Compound	Symmetry	Method	ρ [g/cm^3]	Decomposition energy ΔE_d (compound minus competing phases) [meV per atom]	E_coh [eV/atom]
ordered Cs0.2Rb0.8F	I4/m	r²SCAN	4.05	6	3.67